Compound & Space group & Functional & Remark & Result \\
\hline
trigonal Pt$_{2}$ZrSe$_{3}$Te$_{3}$ & #157 & r2SCAN+D3(BJ) & - & unit cell volume 240.5 Å³; number of formula units Z 1; volume per atom 26.72 Å³ \\
TlInS2-III & P63/mmc & WC & - & unit cell volume 189.3 Å³; number of formula units Z 2 \\
monoclinic VWNb$_{2}$O$_{8}$ & #12 & PBE & not the ground state & unit cell volume 275.4 Å³; number of formula units Z 2 \\
Cr3O5 & C2/c & r2SCAN & - & unit cell volume (Z = 4) 304.6 Å³; volume per atom 9.520 Å³ \\
trigonal GaBN$_{2}$ & #156 & PET-MAD-S 1.6 (machine-learned potential) & - & unit cell volume (4 atoms) 34.37 Å³ \\
tetragonal MnLi$_{2}$N$_{2}$ & #115 & r2SCAN & - & unit cell volume 45.40 Å³; number of atoms in the cell 5 \\
K2TaNbO6 & Fm-3m & r2SCAN & - & unit cell volume 509.4 Å³; number of atoms in the cell 40 \\
InAl2B2N5 & Imm2 & optPBE-vdW & - & unit cell volume (Z = 2) 188.7 Å³; volume per atom 9.435 Å³ \\